Computed values

Formula  Symmetry  Method  Volume of the unit cell [Å³]  Number of atoms in the cell
YTi2InC  P4/mmm  PET-OMat-S (machine-learned potential)  90.19  5